Calculated properties

AgGaO2 (space group Pna21), electrons
functional: r²SCAN + SOC
remark: The undoped crystal's own electrons and holes change the coefficient by 10 μV/K or more up to 10¹⁸ per cm³ at 600 K and up to 10¹⁹ at 900 K, and the second set's often at heavier doping and lower temperature too. Those values hang on the gap, and on giving electrons and holes the same relaxation time. r2SCAN usually makes a gap too narrow. HSE06 gives these bands a gap of 1.78 eV
Seebeck coefficient at 300 K and a carrier concentration of 1e+18 cm⁻³: -315 μV/K
Seebeck coefficient at 300 K and a carrier concentration of 1e+19 cm⁻³: -138 μV/K
Seebeck coefficient at 300 K and a carrier concentration of 1e+20 cm⁻³: -38 μV/K

Mg7Zn (space group I4/mmm)
functional: r2SCAN
electron occupation of the 3d subshell per zinc atom: 10
EF-referenced center of mass of the occupied Zn 3d partial DOS: -7.40 eV

SrNi₃Sb₂As (space group P4₂/mmc, no. 131)
functional: r2SCAN
net magnetization: 0.0 μ_B/atom

C₁₂H₉ClMnN₈ (space group P1̄, no. 2)
functional: r²SCAN+rVV10
ΔE_hull: 336 meV atom⁻¹
atomization energy per atom: 4.99 eV/atom
mass density: 1.73 g/cm^3

Na₂Sc₂Sb₂O (space group I4/mmm, no. 139)
functional: r2SCAN
real part of the dielectric constant at a wavelength of 633 nm: 8.3
imaginary part of the relative permittivity at 633 nm: 7.4

HeHf₁₆ (space group P3m1, no. 156), spin-paired calculation
functional: r2SCAN
mean atomic volume: 21 Å³/atom

La₂NiBeI (space group P6̄m2, no. 187)
functional: r²SCAN+rVV10
N(EF): 0.52 per eV per atom

1L MoSSe (Se side down)/Mo (110) interface
functional: r²SCAN+rVV10
unrelaxed W_sep: 1.591 J/m2
equilibrium interlayer distance deq: 2.494 Å
contact work function: 4.674 eV
vacuum level change (sheet-covered minus bare surface): 0.498 eV

YInO₃–KTaO₃ heterointerface grown on KTaO₃(001)
functional: a dielectric-dependent hybrid + SOC
remark: this method failed a lab check: barrier for electrons
Ec(KTaO₃) - Ec(YInO₃): -1.239 eV

Ge3SiO8 (space group P3221), at 600 K
functional: r2SCAN
median group velocity of heat-carrying phonons along the direction of lowest thermal conductivity: 2.0 km/s
median lifetime of phonons carrying heat along the worst-conducting direction: 9.6 ps

Heusler UNi₂In
functional: r2SCAN
real part of the dielectric constant at a wavelength of 633 nm: -0.26
imaginary part of the relative permittivity at 633 nm: 17

Hf₃Ta₂Ge₃ (space group P6₃/mcm, no. 193)
functional: r²SCAN+rVV10
net magnetization: 0.0 μ_B/atom

NaLiCdF₄ (space group Imma, no. 74)
functional: HSE06
theoretical direct band gap: 6.24 eV
theoretical energy gap including spin-orbit interaction: 6.23 eV

In₈Ga₃Sn₄ (space group P4̄m2, no. 115)
functional: r2SCAN
nearest-neighbour bond length d(Ga–Sn): 2.96 Å
nearest-neighbour bond length d(In–Ga): 2.96 Å
distance between nearest indium atoms: 3.27 Å

tetragonal Fe2B (space group I4/mcm)
functional: r2SCAN
net magnetization: 1.5 μ_B/atom
measured: saturation moment per atom = 1.27 μB (0 K, absolute saturation)

IrPd3Ga4 (space group R3)
functional: r2SCAN
formation enthalpy: -0.6 eV/atom

LaNiSb (space group F4̄3m, no. 216)
functional: HSE06
theoretical direct band gap: 1.45 eV
theoretical energy gap including spin-orbit interaction: 0.61 eV
theoretical SOC-corrected minimum direct gap: 1.23 eV

ordered Mg₀.₅Cd₀.₅Te(112̄0) surface (space group R3m, no. 160), terminated by MgCdTe₂ over MgCdTe₂
functional: r²SCAN+rVV10
isotropic surface stress f (tensile positive): 0.3 N/m

Ta2Nb2CN (space group P3m1), (11-20) surface, 4.7 Å film
functional: r2SCAN
remark: doubtful
D(E) averaged from about 0.2 eV below to about 0.2 eV above EF: 0.692 states/eV per atom

AgCu₄Bi (space group F4̄3m, no. 216), Ni_Cu, 1 out of 16
functional: optB88-vdW
remark: doubtful: it includes the strain energy of another functional's geometry
substitutional energy: 0.1 eV

Zn2Ga3Al2 (space group Immm)
functional: r2SCAN
absolute value of the nuclear quadrupole coupling constant of aluminum: 1.42 MHz
highest Al NQR frequency: 0.417 MHz

SrPdSb(1 0 0) surface (space group I4₁md, no. 109), 11.2-Å-thick slab
functional: TASK
vacuum work function: 2.9 eV

Sc₆Ru₅ (space group Immm, no. 71)
functional: r2SCAN
wavelength of the dip in reflectivity: 610 nm
reflectivity at the dip wavelength: 43 %

Sr₂Fe₂O₅ (space group Ima2, no. 46)
functional: r²SCAN+U
spontaneous polarization Ps: 32.5 μC cm⁻²
upper bound on the polarization switching barrier: 85.7 meV atom⁻¹
polar well depth ΔE per atom (upper bound): 85.7 meV atom⁻¹
upper bound on the ideal switching field: 49.9 MV/cm
excess energy of the non-polar reference phase over the polar crystal: 85.7 meV atom⁻¹

CuSbTe2 (space group Pnma), temperature: 600, bands: hse06, carriers: electrons, doping: 19
functional: phonons at Γ and the response to a field (r²SCAN+rVV10)
low-frequency dielectric constant used as input to AMSET: 37.6
effective polar-mode energy Epo: 12 meV

TmPtSn (space group P-62m)
functional: r2SCAN
N(EF): 0.29 per eV per atom

Y₆Pt₁₃Al₄(1 1 0) surface (space group Im3̄m, no. 229), terminated by 2 Y over 4 Pt and, on the other side, terminated by Y₂Pt₃Al₂ over 2 Y
functional: r2SCAN
mean specific surface energy: 1.67 J/m2
tensile surface stress averaged over both faces and all in-plane directions: 1.9 N/m

YFe2Co2 (space group I4/mmm)
functional: r2SCAN
electron occupation of the 4d subshell per yttrium atom: 2.3
EF-referenced center of mass of the occupied Y 4d partial DOS: -2.33 eV
electron occupation of the 3d subshell per iron atom: 6.7
EF-referenced center of mass of the occupied Fe 3d partial DOS: -2.63 eV
electron occupation of the 3d subshell per cobalt atom: 7.9
EF-referenced center of mass of the occupied Co 3d partial DOS: -2.10 eV

NaBeAsO₄ (space group I4̄, no. 82)
functional: r2SCAN
modulus of rigidity: 41 GPa
elastic modulus: 102 GPa

Ba₃SiS₅ (space group Pnma, no. 62), CB electrons
functional: r²SCAN + SOC
largest ratio of power factor to scattering time at 300 K: 10 ×10¹⁰ W/(m K² s)
largest ratio of power factor to scattering time at 600 K: 19 ×10¹⁰ W/(m K² s)
largest ratio of power factor to scattering time at 900 K: 23 ×10¹⁰ W/(m K² s)

zircon scandium vanadate, vanadium self-interstitial
functional: HSE06
remark: further charges may be stable
transition level ε(2+/+) measured from the VBM: 2.82 eV
transition level ε(2+/+) measured down from the CBM: 1.42 eV

orthorhombic PbZrO₃ (001) contacted by fcc Au (100)
functional: r²SCAN+rVV10 with HSE06 band edges
remark: this method failed a lab check: a barrier's change between two metals on one substrate
Ec − EF at the interface: 1.53 eV
EF − Ev at the interface: 2.00 eV